Hf4RhGa [I422] / DFT-r2SCAN / formation energy: -0.5 eV per atom
Ag5H4F [R-3m] / DFT-PBEsol / formation energy: 0.0 eV per atom
Mo2CdC [R3m] / GAM / formation energy: 0.3 eV per atom
Mg4In14Sb17 [P3m1] / r2SCAN+rVV10 / formation energy: -0.2 eV per atom
InGa5As6 [R3] / MS-PBEl / formation energy: -0.3 eV per atom
Hf3Sn5C4S2O2 [Pm] / MACE-MPA-0 (machine-learned potential) (remark: doubtful: it relaxed to a cell whose proportions differ from the given one's by over 8%) / formation energy: -0.4 eV per atom
3R-Lu2CCl2 / r2SCAN+rVV10 / formation energy: -1.9 eV per atom
SrRh3Sn2 [P6mm] / SOGGA / formation energy: -0.6 eV per atom
Lu3Ag2Al [P-3m1] / GAM (remark: doubtful: it includes the strain energy of another functional's geometry) / formation energy: -0.1 eV per atom
Rb4Pt3S5 [R3c] / DFT-r2SCAN / formation energy: -1.0 eV per atom
Ni5ZnSe [P4/mmm] / AM05 / formation energy: -0.2 eV per atom
TaFeRuZn [F-43m] / DFT-r2SCAN / formation energy: -0.1 eV per atom